{"formula": "MgCoF4", "sg": "Cmmm", "xc": "GGA-PBEsol", "unit-cell volume [Å³]": 135.4, "number of atoms in the cell": 12}
{"formula": "Hf2Zr2C3N", "sg": "R-3m", "xc": "PET-OMat-S (machine-learned potential)", "unit-cell volume (hexagonal axes, 24 atoms) [Å³]": 302.7}